formula	symmetry	case	theory	longest As–neighbour distance in the first coordination sphere [Å]	relative volume variation [%]
ordered Rb2K4Sb0.5As0.5Bi	Imm2	under 1 GPa pressure	PBEsol	3.440	-7.245